Calculated properties

formula	symmetry	functional	remark	result
HfMoN2	P-6m2	DFT (PBE)	-	volume of the conventional unit cell 44.26 Å³; number of formula units Z 1
yttrium sesquiselenide (Y2Se3)	R-3c, rhombohedral	r2SCAN+SOC	-	unit cell volume (hexagonal axes) 866.1 Å³; number of formula units Z 6; volume per atom 28.87 Å³
W4C3	R-3m, rhombohedral	DFT (PBEsol)	-	unit cell volume (hexagonal axes) 234.9 Å³; number of atoms in the cell 21; volume per atom 11.18 Å³
UMn2Ge2	I4/mmm, tetragonal	HISS	doubtful	volume of the unit cell (Z = 2) 198.7 Å³; volume per atom 19.87 Å³
Zr2CoNi3Ge3	Amm2, orthorhombic	hybrid DFT (HSE06)	-	unit cell volume 253.0 Å³; number of formula units Z 2
β-UO3	P21	r2SCAN0	-	unit-cell volume (40 atoms) 608.8 Å³
La2PdSi	Amm2, orthorhombic	DFT (r2SCAN)	-	cell volume (Z = 2) 210.5 Å³
Zn3SSeTe	Cm, monoclinic	Stillinger-Weber (force field)	-	unit cell volume 285.1 Å³; number of formula units Z 2; volume per atom 23.76 Å³
BaRu2P2	I4/mmm, tetragonal	DFT (r2SCAN)	-	unit cell volume 199.3 Å³; number of atoms in the cell 10
Ba4LaPu3O12	C2/m, monoclinic	r2SCAN+U	-	volume of the unit cell (Z = 2) 692.0 Å³
B4AsSb3	P-4m2, tetragonal	DFT (PBE)	-	unit cell volume 138.2 Å³; number of atoms in the cell 8
Sr3GeS4	R3m, rhombohedral	DFT (r2SCAN)	-	unit cell volume (hexagonal axes, Z = 3) 645.1 Å³; volume per atom 26.88 Å³
GeSb2S7	P1	r2SCAN+rVV10	-	volume of the unit cell (Z = 8) 2056 Å³
TbNiCu5	Pnma, orthorhombic	DFT (PBE)	-	unit-cell volume 400.1 Å³; number of formula units Z 4
Mn2Fe2Co3	Imm2	MACE-MPA-0 (machine-learned potential)	-	volume of the conventional unit cell 154.6 Å³; number of formula units Z 2
BiInO2	P63/mmc	r2SCAN+rVV10	-	cell volume V 132.7 Å³; number of atoms in the cell 8